Computed values

Ba6PdAg2Au (P21/c) was studied in r²SCAN, where its energy above the convex hull equals 28 meV atom⁻¹, its cohesive energy (E_coh) equals 2.93 eV per atom, its density of states at the Fermi energy equals 0.66 per eV per atom, its band-structure Sommerfeld coefficient γ_band equals 15.5 mJ/(mol K²), its volumetric mass density equals 5.27 g cm⁻³ and its energy of formation including the spin-orbit interaction equals -0.379 eV per atom. La2Pd5Pt5 (Pmmm) was studied in r²SCAN, where its energy above the convex hull equals 0.0 meV atom⁻¹, its cohesive energy (E_coh) equals 5.48 eV per atom, its density of states at the Fermi energy equals 0.74 per eV per atom, its band-structure Sommerfeld coefficient γ_band equals 21.0 mJ/(mol K²), its volumetric mass density equals 13.36 g cm⁻³ and its energy of formation including the spin-orbit interaction equals -0.735 eV per atom. Ti2CSe (R3m) was studied in r²SCAN, where its energy above the convex hull equals 46 meV atom⁻¹, its cohesive energy (E_coh) equals 6.05 eV per atom, its density of states at the Fermi energy equals 0.17 per eV per atom, its band-structure Sommerfeld coefficient γ_band equals 1.64 mJ/(mol K²) and its volumetric mass density equals 5.78 g cm⁻³. CrAl3 (Pm-3m) was studied in r²SCAN, where its energy above the convex hull equals 35 meV atom⁻¹, its cohesive energy (E_coh) equals 3.73 eV per atom, its density of states at the Fermi energy equals 0.31 per eV per atom, its band-structure Sommerfeld coefficient γ_band equals 2.92 mJ/(mol K²) and its volumetric mass density equals 3.74 g cm⁻³. Ti3Bi2 (R-3m) was studied in r²SCAN, where its energy above the convex hull equals 20 meV atom⁻¹, its cohesive energy (E_coh) equals 3.96 eV per atom, its density of states at the Fermi energy equals 0.52 per eV per atom, its band-structure Sommerfeld coefficient γ_band equals 6.15 mJ/(mol K²), its volumetric mass density equals 8.65 g cm⁻³ and its energy of formation including the spin-orbit interaction equals -0.199 eV per atom. Within r²SCAN, BaMgAu5Si2 (P4/mmm) is found to have an energy above the convex hull of 76 meV atom⁻¹, a cohesive energy (E_coh) of 3.78 eV per atom, a density of states at the Fermi energy of 0.32 per eV per atom, a band-structure Sommerfeld coefficient γ_band of 6.84 mJ/(mol K²), a volumetric mass density of 9.86 g cm⁻³ and an energy of formation including the spin-orbit interaction of -0.434 eV per atom. Within r²SCAN, Nb8N (P4_2/mnm) is found to have an energy above the convex hull of 26 meV atom⁻¹, a cohesive energy (E_coh) of 6.57 eV per atom, a density of states at the Fermi energy of 0.82 per eV per atom, a band-structure Sommerfeld coefficient γ_band of 17.37 mJ/(mol K²) and a volumetric mass density of 8.36 g cm⁻³. Within r²SCAN, MgAl2 (P6_3/mmc) is found to have an energy above the convex hull of 0.0 meV atom⁻¹, a cohesive energy (E_coh) of 2.98 eV per atom, a density of states at the Fermi energy of 0.37 per eV per atom, a band-structure Sommerfeld coefficient γ_band of 2.61 mJ/(mol K²) and a volumetric mass density of 2.36 g cm⁻³. Ba2ScPd4Sb3 (P-4m2) was studied in r²SCAN, where its energy above the convex hull equals 99 meV atom⁻¹, its cohesive energy (E_coh) equals 4.12 eV per atom, its density of states at the Fermi energy equals 0.48 per eV per atom, its band-structure Sommerfeld coefficient γ_band equals 11.4 mJ/(mol K²), its volumetric mass density equals 7.62 g cm⁻³ and its energy of formation including the spin-orbit interaction equals -0.902 eV per atom. La3Ni4Zn2 (C2/m) was studied in r²SCAN, where its energy above the convex hull equals 0.0 meV atom⁻¹, its cohesive energy (E_coh) equals 4.05 eV per atom, its density of states at the Fermi energy equals 0.60 per eV per atom, its band-structure Sommerfeld coefficient γ_band equals 12.69 mJ/(mol K²) and its volumetric mass density equals 7.47 g cm⁻³. Within r2SCAN+rVV10, Zr4PTe4 (C2/m) is found to have an energy above the convex hull of 0.0 meV atom⁻¹, a cohesive energy (E_coh) of 5.40 eV per atom, a density of states at the Fermi energy of 0.30 per eV per atom, a band-structure Sommerfeld coefficient γ_band of 6.48 mJ/(mol K²), a volumetric mass density of 6.58 g cm⁻³ and an energy of formation including the spin-orbit interaction of -1.229 eV per atom. Sc3Co8Ge (R3m) was studied in r²SCAN, where its energy above the convex hull equals 94 meV atom⁻¹, its cohesive energy (E_coh) equals 4.70 eV per atom, its density of states at the Fermi energy equals 0.91 per eV per atom, its band-structure Sommerfeld coefficient γ_band equals 25.7 mJ/(mol K²) and its volumetric mass density equals 7.02 g cm⁻³.